## Ca3AlP3 (P-1, triclinic)
r2SCAN+rVV10 results
density-of-states mass of conduction electrons: 2.0 m_0
300 K effective density of conduction-band states N_C: 7.3e+19 cm⁻³
splitting between the lowest and second-lowest conduction bands: 0.17 eV
effective mass of a hole (m*_h): 0.83 m_0
hole density-of-states effective mass: 1.4 m_0
N_V (300 K): 4.3e+19 cm⁻³

## LiYSe2 (R-3m, rhombohedral)
r2SCAN results
density-of-states mass of conduction electrons: 1.2 m_0
300 K effective density of conduction-band states N_C: 3.3e+19 cm⁻³
splitting between the lowest and second-lowest conduction bands: 2.49 eV
effective mass of a hole (m*_h): 0.78 m_0
hole density-of-states effective mass: 2.1 m_0
N_V (300 K): 7.5e+19 cm⁻³